Calculated properties

Calculations on a Cu4S3I(11-20) slab in P3m1 (slab: large) with the study of adsorption in HSE06 (starting from r2SCAN+rVV10's structures) yield an adsorption energy of CO by HSE06 of -0.50 eV.
With the study of adsorption in HSE06 (starting from r2SCAN's structures), we obtain for a LaZn2PN4(001) slab in I-42m (slab: large) an adsorption energy of CO by HSE06 of -1.33 eV.